Calculated properties

r²SCAN+rVV10 gives NH4AgWS4 (I-4) a shortest N–H distance of 1.03 Å, a shortest W–S distance of 2.21 Å and a shortest Ag–S distance of 2.53 Å.

r²SCAN+U gives NpNa2O3 (C2/m) an average net Bader charge per Na atom of 0.87 e, an average net Bader charge per Np atom of 2.40 e and an average net Bader charge per O atom of -1.38 e.

HSE06 predicts that Al on the B site (Al_{B}) in Rb2B2Se7 (P-1) (1/8 substitution) has a substitutional energy of -1.67 eV.

r²SCAN+rVV10 predicts that Tl2BiInI6 (R3) has a zz component of the Bi electric-field-gradient tensor in its principal axis system of 0.79 ×10²¹ V/m², an EFG asymmetry (Bi) of 0.00, an abs(C_Q) for Bi of 8.03 MHz, a position of the highest-frequency peak in the bismuth NQR spectrum of 1.34 MHz, a zz component of the In electric-field-gradient tensor in its principal axis system of 0.82 ×10²¹ V/m² and an EFG asymmetry (In) of 0.00.

HSE06 gives the Zr–Ti complex (Zr_{Al}–Ti_{Al}) in w-AlN a net spin magnetic moment m_s at defect charge +2 of 0 μ_B, a net spin magnetic moment m_s at defect charge +1 of 1 μ_B, a net spin magnetic moment m_s at defect charge 0 of 2 μ_B and a net spin magnetic moment m_s at defect charge -2 of 0 μ_B.

r2SCAN predicts that Fe8V4Tb (I4/mmm) has a zz component of the V electric-field-gradient tensor in its principal axis system of 2.99 ×10²¹ V/m², an EFG asymmetry (V) of 0.61, an abs(C_Q) for V of 3.76 MHz and a position of the highest-frequency peak in the vanadium NQR spectrum of 0.775 MHz.

rev-vdW-DF2 gives ZrTeSe (P-3m1) a formation enthalpy of -1.13 eV/atom.

r²SCAN+rVV10 predicts that a Nb2AlC (0001)/WO3 (001) stack has a minimum atom–atom distance between film and substrate of 1.98 Å and an interfacial dipole of -1.14 eV.